DFT results

Compound  Space group  Method  Remark  Result
Ba4InI2Br  P2/m  r²SCAN+rVV10  -  hull distance 44 meV atom⁻¹; cohesion energy 3.42 eV/atom; electronic density of states at the Fermi level N(E_F) 0.36 per eV per atom; Sommerfeld parameter γ from the bare DOS at E_F 6.88 mJ/(mol K²); ρ 4.87 g/cm³; formation energy per atom including spin-orbit coupling -1.418 eV/atom
Cd3Tl2Sb3  C2/m  r²SCAN+rVV10  -  Cv (T = 50 K) 129.6 J/(mol K); Cv (T = 100 K) 174.4 J/(mol K); Cv (T = 200 K) 192.8 J/(mol K); Cv (T = 298 K) 196.0 J/(mol K); Cv (T = 600 K) 198.4 J/(mol K); Cv (T = 1000 K) 199.2 J/(mol K)
TaRu2P  Cmcm  DFT (r2SCAN)  -  hull distance 54 meV atom⁻¹; cohesion energy 6.60 eV/atom; electronic density of states at the Fermi level N(E_F) 0.36 per eV per atom; Sommerfeld parameter γ from the bare DOS at E_F 3.44 mJ/(mol K²); ρ 12.21 g/cm³; formation energy per atom including spin-orbit coupling -0.611 eV/atom
Tl3Cr2NpSe6  C2/m  r²SCAN+rVV10  -  hull distance 36 meV atom⁻¹; cohesion energy 3.87 eV/atom; electronic density of states at the Fermi level N(E_F) 0.18 per eV per atom; Sommerfeld parameter γ from the bare DOS at E_F 5.2 mJ/(mol K²); ρ 7.86 g/cm³; formation energy per atom including spin-orbit coupling -0.856 eV/atom
WFe2Pt  I-4m2  DFT (r2SCAN)  -  hull distance 166 meV atom⁻¹; cohesion energy 5.77 eV/atom; electronic density of states at the Fermi level N(E_F) 0.57 per eV per atom; Sommerfeld parameter γ from the bare DOS at E_F 5.40 mJ/(mol K²); ρ 15.1 g/cm³; formation energy per atom including spin-orbit coupling -0.018 eV/atom
amorphous Mo58Cu23Zr19  -  DFT (r2SCAN)  a learned potential made the glass  density of states N(E_F) 0.77 per eV per atom; band-structure Sommerfeld coefficient γ_band 2.2 ×10⁻⁴ k_B/K per atom
TaCuGaAl  Pmmm  DFT (r2SCAN)  -  hull distance 62 meV atom⁻¹; cohesion energy 4.82 eV/atom; electronic density of states at the Fermi level N(E_F) 0.23 per eV per atom; Sommerfeld parameter γ from the bare DOS at E_F 2.12 mJ/(mol K²); ρ 9.72 g/cm³; formation energy per atom including spin-orbit coupling -0.248 eV/atom
Mg2Ag5Ga5  C2/m  DFT (r2SCAN)  -  hull distance 60 meV atom⁻¹; cohesion energy 2.69 eV/atom; electronic density of states at the Fermi level N(E_F) 0.32 per eV per atom; Sommerfeld parameter γ from the bare DOS at E_F 9.0 mJ/(mol K²); ρ 7.50 g/cm³
Ca2ZnAs2  Cmc21  DFT (r2SCAN)  -  S_vib at 50 K 17.0 J/(mol K); S_vib at 100 K 59.0 J/(mol K); S_vib at 200 K 128.0 J/(mol K); S_vib at 298 K 174.0 J/(mol K); S_vib at 600 K 259.0 J/(mol K); S_vib at 1000 K 322.0 J/(mol K)
ordered CaZn2In0.5Al1.5  P-4m2  DFT (r2SCAN)  -  hull distance 63 meV atom⁻¹; cohesion energy 2.61 eV/atom; electronic density of states at the Fermi level N(E_F) 0.34 per eV per atom; Sommerfeld parameter γ from the bare DOS at E_F 3.95 mJ/(mol K²); ρ 4.45 g/cm³
Y5TeSe5  C2/m  r²SCAN+rVV10  -  hull distance 59 meV atom⁻¹; cohesion energy 5.45 eV/atom; electronic density of states at the Fermi level N(E_F) 0.34 per eV per atom; Sommerfeld parameter γ from the bare DOS at E_F 8.8 mJ/(mol K²); ρ 5.49 g/cm³; formation energy per atom including spin-orbit coupling -2.018 eV/atom
Ba2MgGa3  Imm2  DFT (r2SCAN)  -  hull distance 62 meV atom⁻¹; cohesion energy 2.80 eV/atom; electronic density of states at the Fermi level N(E_F) 0.38 per eV per atom; Sommerfeld parameter γ from the bare DOS at E_F 5.28 mJ/(mol K²); ρ 4.64 g/cm³